First-principles data

Q: What does r²SCAN give for ZnLiI7 in P1, #1?
A: The volume of the unit cell is 370.9 Å³ and the number of atoms in the cell is 9.

Q: What does r²SCAN+rVV10 give for AsTe2 in C2, #5?
A: The unit cell volume (12 atoms) is 386.4 Å³.

Task: estimate the HSE06 result for Tl2SiSe3 in P-1, #2.
Answer: cell volume (12 atoms) 377.1 Å³

Task: estimate the r²SCAN result for CuLu2La in P4mm, #99.
Answer: cell volume V (Z = 1) 106.7 Å³ and volume per atom 26.67 Å³

Q: What does GGA-PBEsol give for SnMg2SiAs4 in I-4, #82?
A: The unit cell volume is 407.0 Å³, the number of formula units Z is 2 and the volume per atom is 25.44 Å³.

Q: What does HSE06 give for B1 cadmium(II) sulfide?
A: The cell volume V (8 atoms) is 162.7 Å³ and the volume per atom is 20.33 Å³.

Task: estimate the r²SCAN result for YPt2Ga2 in P4/nmm.
Answer: volume of the conventional unit cell (Z = 2) 182.6 Å³ and volume per atom 18.26 Å³

Task: estimate the PET-OMat-S (machine-learned potential) result for Co5Ta in C2/m, #12.
Answer: volume of the unit cell 141.4 Å³ and number of atoms in the cell 12

Q: What does PBE+D3(BJ) give for SbBP2 in P3m1, #156?
A: The cell volume V is 199.3 Å³ and the number of formula units Z is 3.

Q: What does r²SCAN give for zinc orthosilicate-I?
A: The cell volume (hexagonal axes) is 1567 Å³, the number of atoms in the cell is 126 and the volume per atom is 12.44 Å³.

Q: What does PET-OMAD-S (machine-learned potential) give for RbN2 in I4/mmm, #139?
A: The unit cell volume is 130.5 Å³ and the number of formula units Z is 2.

Q: What does rVV10 give for tin(II) selenide (SnSe) in I4/m, #87?
A: The volume of the conventional unit cell (Z = 8) is 542.4 Å³.

Task: estimate the GGA-PBE result for AlCuCo2 in P3m1, #156.
Answer: cell volume 48.31 Å³, number of formula units Z 1 and volume per atom 12.08 Å³

Q: What does rigid-ion Morse (force field) give for TiGe2O6 in C2, #5?
A: The volume of the conventional unit cell is 317.0 Å³, the number of formula units Z is 2 and the volume per atom is 17.61 Å³.

Task: estimate the rev-vdW-DF2 result for GeHCl3 in P63.
Answer: cell volume V 256.0 Å³ and number of atoms in the cell 10

Q: What does HSE06 give for MgCs6Ge6Si2 in Fmm2, #42?
A: The cell volume is 6820 Å³, the number of formula units Z is 12 and the volume per atom is 37.89 Å³.

Task: estimate the r²SCAN result for BeCuMoB2 in I-4m2, #119.
Answer: cell volume (10 atoms) 89.40 Å³

Task: estimate the GGA-PBEsol result for SnPt4Sr2GeSi2 in P-4m2, #115.
Answer: unit-cell volume 194.0 Å³ and number of atoms in the cell 10

Task: estimate the PET-OMAD-S (machine-learned potential) result for MoW2ZrN4 in P2/m, #10.
Answer: volume of the unit cell 82.95 Å³, number of atoms in the cell 8 and volume per atom 10.37 Å³

Q: What does r²SCAN give for Bi2CaLi2Na2 in R-3m, #166?
A: The cell volume (hexagonal axes, Z = 3) is 557.4 Å³ and the volume per atom is 26.54 Å³.

Q: What does rev-vdW-DF2 give for CdNbI4 in C2/m, #12?
A: The cell volume (Z = 2) is 403.6 Å³.

Q: What does PET-OMat-S (machine-learned potential) give for Mo7W in I4/mmm, #139?
A: The unit cell volume is 253.4 Å³ and the number of formula units Z is 2.

Task: estimate the r²SCAN+rVV10 result for Ti2ZrO in Cmmm, #65.
Answer: unit cell volume (8 atoms) 117.5 Å³

Q: What does PBE+D3 give for inverse perovskite barium lithium hydride?
A: The unit cell volume is 62.41 Å³, the number of formula units Z is 1 and the volume per atom is 12.48 Å³.